* magnesium germanium diphosphide (P-4m2), 600 K: r2SCAN meta-GGA lattice thermal conductivity 14 W/(m K), isotopically pure lattice thermal conductivity 14 W/(m K), lattice thermal conductivity in 100 nm grains 8.4 W/(m K), lattice thermal diffusivity 7.5 mm²/s, isochoric heat capacity 1.82 MJ/(m³ K), heat capacity weighted anharmonic linewidth percent of frequency 1.6
* amorphous aluminum lanthanum oxide (Al0.75La0.25O1.5): r2SCAN+rVV10 (remark: a learned potential made the glass; this method failed its lab check; its conductivities tend to be low) Allen-Feldman thermal conductivity (100 K) 0.426 W/(m K), Allen-Feldman thermal conductivity (150 K) 0.636 W/(m K), Allen-Feldman thermal conductivity (200 K) 0.794 W/(m K), Allen-Feldman thermal conductivity (250 K) 0.909 W/(m K), Allen-Feldman thermal conductivity (400 K) 1.10 W/(m K), Allen-Feldman thermal conductivity (500 K) 1.16 W/(m K)
* Cu4Ti7S16 (R3m): r2SCAN meta-GGA plasma frequency 0.48 eV, rms Fermi velocity 1.48 ×10⁵ m/s, resistivity times mean free path 379 ×10⁻¹⁶ Ω m², lowest plasma frequency 0.42 eV, highest plasma frequency 0.57 eV, resistivity times mean free path along best axis 276 ×10⁻¹⁶ Ω m²
* SrMg2Zn2 (C2/m): r2SCAN meta-GGA resistivity times mean free path along worst axis 17.1 ×10⁻¹⁶ Ω m²
* Co4Ni5 (I4/mmm), (100) surface, 11.0 Å film: SOGGA density of states within about 0.2 eV of the Fermi level 1.224 states/eV per atom, spin polarisation near the Fermi level -72.29 %, largest spin moment on one atom 1.904 μB
* Sr3Hf2O7 (Ccce): DD-r2SCANH with spin-orbit coupling excess of the least direct gap over the band gap by DD-r2SCANH 0.00 eV
* Ta2Co2InSb (I-42d): r2SCAN meta-GGA energy above hull 17 meV/atom, cohesive energy 5.26 eV/atom, density 11.5 g/cm³, formation energy with spin-orbit coupling -0.202 eV/atom
* BaSi7P10 (P1): r2SCAN meta-GGA band gap's slope at 300 K (by thermal expansion) 0.05 meV/K, band gap's zero point shift (by thermal expansion) 14 meV, band gap's shift at 300 K (by thermal expansion) 24 meV
* WAlSeS3 (Amm2): DFT (PBEsol) (remark: doubtful: the cells may differ in a second way, such as a distortion that only some of them made, so their differences needn't come from the stated change) density of states within about 0.4 eV of the Fermi level 0.382 states/eV per atom
* Cd2GeSiP4 (I-4), under 3 GPa: PET-OMat-S (machine-learned potential) lowest optical phonon at the zone centre (negative if imaginary) 61.34 cm⁻¹
* Cd4MnSeTe4 (R3m): HSE06 hybrid DFT (remark: not the ground state) density 5.421 g/cm³, mean distance to the nearest neighbour 2.764 Å, lattice constant a 4.562 Å, lattice constant c 55.77 Å, mean distance from the Mn site to its 4 nearest neighbours 2.773 Å
* Mn2CoInN (P4/mmm): r2SCAN meta-GGA energy of formation -0.20 eV per atom
* alpha-tetrafluoromethane (C2/c), under 4 GPa: rVV10 lowest optical phonon at the zone centre (negative if imaginary) 75.17 cm⁻¹
* thallium monosulfide (R-3m): r2SCAN+rVV10 mean Bader charge (Tl) 0.81 e, mean Bader charge (S) -0.81 e
* β-beryllia, S_O, under the most favorable growth conditions for the defect: r2SCAN with HSE06 band edges formation energy with Fermi level at valence band top (charge +4) -0.37 eV, formation energy with Fermi level at valence band top (charge +3) -0.41 eV, formation energy with Fermi level at valence band top (charge +2) 0.64 eV, formation energy with Fermi level at valence band top (charge +1) 1.31 eV, formation energy with Fermi level at valence band top (charge 0) 3.14 eV
* CsScTe2 (R-3m): r2SCAN+rVV10 energy of formation -1.48 eV per atom